First-principles data

Task: estimate the HSE06 result for V(Zn) in amorphous InGaZnO4 (mean over sites) (remark: this method failed its lab check; a learned potential made the glass).
Answer: effective correlation energy U for charge state -1 -0.54 eV